LuO6ScY2 (R3), R3 ordering, 50% unlike pairs by SevenNet-l3i5 (machine-learned potential) => energy relative to the R3 order with 100% unlike pairs 12.25 meV/atom